NbWMo₂ (Cmmm, #65) was studied in AM05, where its volume of the unit cell (Z = 2) equals 127.4 Å³.
Within r2SCAN, MoCrRh2 (I4/mmm) is found to have a cell volume of 111.4 Å³ and a number of atoms in the cell of 8.
Within r2SCAN, AgSbTeO₆ (P-31c, #163) is found to have a volume of the unit cell (18 atoms) of 247.9 Å³.
Within LDA, WAl2Cu (P4/mmm) is found to have a cell volume of 54.77 Å³ and a number of formula units Z of 1.
GaAlAsSb (R3m, #160) was studied in PET-OMAD-S (machine-learned potential), where its volume of the unit cell (hexagonal axes) equals 307.6 Å³, its number of formula units Z equals 3 and its volume per atom equals 25.63 Å³.
Within MACE-MPA-0 (machine-learned potential), SrPdAg4 (F-43m) is found to have a unit cell volume (24 atoms) of 507.2 Å³.
Within PBEsol, La₂CuS₄ (I4/mmm, #139) is found to have a unit cell volume of 293.5 Å³ and a number of atoms in the cell of 14.
Na₃Fe₄O₈ (P-4, #81) was studied in r2SCAN+U, where its volume of the unit cell equals 204.3 Å³ and its number of atoms in the cell equals 15.
TaNb4 (C2/m) was studied in HSE06, where its volume of the conventional unit cell (10 atoms) equals 179.1 Å³.
NbCu₃ (Fm-3m, #225) was studied in r2SCAN, where its volume of the unit cell (Z = 4) equals 210.3 Å³.
TaNb₃Ir₂Al₆ (P3m1, #156) was studied in BEEF-vdW, where its volume of the unit cell (12 atoms) equals 187.6 Å³.
Within PBE, TmPrFe₄Co₁₃ (R3m, #160) is found to have a unit cell volume (hexagonal axes, 57 atoms) of 739.3 Å³.
AuYS2 (P3m1) was studied in PBE, where its unit cell volume equals 98.74 Å³ and its number of formula units Z equals 1.
BaPt₃B₂ (P6/mmm, #191) was studied in r2SCAN, where its conventional cell volume equals 90.78 Å³, its number of atoms in the cell equals 6 and its volume per atom equals 15.13 Å³.
Within BLYP, CsLiCu₂Br₄ (I222, #23) is found to have a volume of the conventional unit cell of 556.1 Å³, a number of formula units Z of 2 and a volume per atom of 34.76 Å³.
CsBi₂ (Fd-3m, #227) was studied in PET-OMAD-S (machine-learned potential), where its unit cell volume (24 atoms) equals 889.4 Å³.
Within PET-MAD-S 1.6 (machine-learned potential), GaAl4As5 (I-4) is found to have a unit-cell volume of 458.2 Å³ and a number of formula units Z of 2.
MgInCoCl₆ (P312, #149) was studied in MACE-MPA-0 (machine-learned potential), where its cell volume V equals 228.6 Å³ and its number of atoms in the cell equals 9.
C₂₀H₂₄N₄O₈ (P-1, #2) was studied in r2SCAN+rVV10, where its conventional cell volume equals 496.7 Å³, its number of formula units Z equals 1 and its volume per atom equals 8.870 Å³.
Pr₄O₄TeSe (P4/mmm, #123) was studied in r2SCAN, where its unit-cell volume (10 atoms) equals 211.0 Å³.
Within Stillinger-Weber (force field), Cd₂HgS₂Se (Cm, #8) is found to have a unit cell volume (Z = 2) of 310.3 Å³ and a volume per atom of 25.86 Å³.
Within PET-MAD-S 1.6 (machine-learned potential), LiAuGe₂ (P-6m2, #187) is found to have a volume of the conventional unit cell of 120.4 Å³ and a number of atoms in the cell of 4.
Within mBEEF, RbSrCl3 (P4/mbm) is found to have a unit cell volume (Z = 2) of 347.8 Å³.
α-MoSi2 (I4/mmm) was studied in r2SCAN, where its unit cell volume (6 atoms) equals 80.24 Å³.
Within HSE06, TlAlO₂ (C222₁, #20) is found to have a volume of the conventional unit cell of 289.8 Å³ and a number of atoms in the cell of 16.
Within PBE, InSr₂VO₆ (P4/mmm, #123) is found to have a cell volume V of 132.5 Å³, a number of atoms in the cell of 10 and a volume per atom of 13.25 Å³.
Within PBEsol, Ga-III (I4/mmm, #139) is found to have a volume of the unit cell of 35.46 Å³ and a number of atoms in the cell of 2.
Within HSE06, CdSn₃S₄ (P4/mmm, #123) is found to have a conventional cell volume of 188.8 Å³ and a number of atoms in the cell of 8.
Within PET-OMat-S (machine-learned potential), La₂Y₃PdPt (P-1, #2) is found to have a conventional cell volume of 398.7 Å³, a number of atoms in the cell of 14 and a volume per atom of 28.48 Å³.
Within r2SCAN, Pb₂MgSnS₄ (P2/m, #10) is found to have a cell volume V (8 atoms) of 191.0 Å³.
Within PBEsol, Ba₃SrMg₂P₃Cl₃ (Cm, #8) is found to have a unit cell volume (24 atoms) of 732.7 Å³.
hexagonal diamond Si (P6₃/mmc, #194) was studied in PBE, where its volume of the unit cell equals 81.70 Å³ and its number of atoms in the cell equals 4.